According to HSE06 hybrid DFT, ScMo2O6 [P21/c] has a unit cell volume of 203.4 Å³ and a number of atoms in the cell of 18.
At the DFT-LDA level, thallium indium disulfide [R3m] shows a volume of the conventional unit cell (hexagonal axes) of 270.8 Å³ and a number of atoms in the cell of 12.
At the MACE-MPA-0 (machine-learned potential) level, lanthanum manganite [P4/mbm] shows a volume of the conventional unit cell of 124.6 Å³ and a number of atoms in the cell of 10.
At the DFT (PBEsol) level, SnSi3 [Pmma] shows a unit-cell volume of 184.6 Å³ and a number of formula units Z of 2.